DFT results

compound & symmetry & theory & result \\
\hline
Sc$_{3}$InAl$_{2}$N$_{6}$ & No. 164 & DFT (PBEsol) & unit cell volume (Z = 1) 125.7 Å³; volume per atom 10.48 Å³ \\
CsRbAu$_{2}$ & No. 123 & DFT (r2SCAN) & unit cell volume (4 atoms) 146.8 Å³; volume per atom 36.69 Å³ \\
Ti2CoAl2 & I4mm & EAM (force field) & unit cell volume (Z = 2) 159.4 Å³ \\
CuAu-ordered Ga2AsP & P-4m2 & GFN1-xTB (tight binding) & unit cell volume 92.71 Å³; number of formula units Z 1 \\